Calculated properties

crystal, space group, system, functional, remark, result
Rb2KAlP2, Ibam, -, r²SCAN+rVV10, -, stiffness coefficient c44 10.7 GPa; stiffness coefficient c55 17.7 GPa; stiffness coefficient c66 10.4 GPa
YOF (yttrium oxyfluoride), Pnma, absolute temperature 300 K, r²SCAN, -, a-axis lattice thermal conductivity 5.1 W/m·K; b-direction phonon thermal conductivity k_ph 9.9 W/m·K; LTC along the c-axis 9.3 W/m·K
Ag3Al5, P1, -, LDA, -, N(E) within ~0.4 eV of E_F 0.294 states/eV per atom
ZrPdCuSi2, I-4m2, dilute P dopant, r²SCAN, it replaces Si; with a chemical potential of -0.35 eV for the replaced atom, solution energy relative to the elemental solute -0.34 eV
Ti4ZnSn, C2/m, -, r²SCAN, -, Ti 3d electron count per atom (filled states) 3.0; occupied Ti 3d band center relative to the Fermi level -1.22 eV; Zn 3d electron count per atom (filled states) 9.9; occupied Zn 3d band center relative to the Fermi level -7.24 eV; Sn 5s electron count per atom (filled states) 1.4; occupied Sn 5s band center relative to the Fermi level -8.11 eV
LiMgPtSn, F-43m, -, r²SCAN, -, ΔH_f -0.71 eV atom⁻¹
TiRuNiAl, F-43m, -, WC, "doubtful: the average over energy may be far from the value at the Fermi level itself, and can even change the other way", N(E) within ~0.2 eV of E_F 0.741 states/eV per atom
Rb3Cu3As2, R-3m, -, r²SCAN+rVV10, -, energy above the hull (EAH) 0.0 meV/atom; crystal binding energy relative to isolated atoms 2.98 eV atom⁻¹; theoretical density 4.71 g/cm^3